DFT results

Q: What does DD-RSH-CAM give for the C_i defect in tungsten trioxide (P21/c)?
A: The average vibrational quantum for hole capture by a center of charge +3 is 81 meV and the FWHM at 300 K of the luminescence from hole capture by a centre of charge +3 is 0.57 eV.